First-principles data

## BiPoI (P3m1)
r2SCAN+rVV10 results
magnetic moment per formula unit: 0.00 μB

## Zn5Sm (No. 216)
DFT-PBE results
remark: 4f moments left out
magnetic moment per formula unit: 0.00 μB

## Sr2CuGa7 (P4mm)
DFT-r2SCAN results
magnetic moment per formula unit: 0.00 μB

## CsTiI3 (I4/mcm)
r2SCAN+rVV10 results
magnetic moment per formula unit: 0.00 μB

## MoV3P4 (No. 194)
DFT-r2SCAN results
magnetic moment per formula unit: 0.00 μB

## CaAl2Si2-type Cd2BaAs2
DFT-PBE results
magnetic moment per formula unit: 0.00 μB

## La2AsTe (No. 166)
r2SCAN+rVV10 results
magnetic moment per formula unit: 0.00 μB

## Al3Fe (No. 63)
DFT-r2SCAN results
magnetic moment per formula unit: 0.00 μB

## SnYF7 (No. 4)
r2SCAN+rVV10 results
magnetic moment per formula unit: 0.00 μB

## AlRe3 (No. 223)
DFT-PBE results
magnetic moment per formula unit: 0.00 μB

## NiLiO2 (No. 15)
DFT-HSE06 results
magnetic moment per formula unit: 1.0 μB

## Mn2Zr (No. 227)
DFT-r2SCAN results
remark: doubtful
magnetic moment per formula unit: 4.69 μB